Computed values

At the an optimally tuned hybrid (PBE-based) level, AlGeSe [P-3m1] shows a short-range HFX fraction αSR (tuned) of 24.9 % and a second central moment of the Wannier function used in the tuning procedure of 2.28 Å². According to an optimally tuned hybrid (PBE-based), double perovskite MgBa2TeO6 has a short-range HFX fraction αSR (tuned) of 25.7 % and a second central moment of the Wannier function used in the tuning procedure of 1.72 Å². According to an optimally tuned hybrid (PBE-based), SrZnSnSe4 (strontium zinc tin selenide) [Ama2] has a short-range HFX fraction αSR (tuned) of 33.5 % and a second central moment of the Wannier function used in the tuning procedure of 2.46 Å². According to an optimally tuned hybrid (PBE-based), stannite ZnCu2SiTe4 has a short-range HFX fraction αSR (tuned) of 30.7 % and a second central moment of the Wannier function used in the tuning procedure of 3.21 Å².